Computed values

HSE06 hybrid DFT predicts that Sn on Ga's site next to a vacancy of As in zinc-blende GaAs (F-43m) (remark: Sn_Ga–v_As(-1) can rearrange into a lower defect; Sn_Ga–v_As can rearrange into a lower defect; shallow levels aren't counted) has a minimum stable defect charge q of -1 e.

HSE06 hybrid DFT gives Va_Hf in zircon-type HfSiO4 (remark: v_Hf(-4) may not be converged; shallow levels aren't counted) a minimum stable defect charge q of -4 e.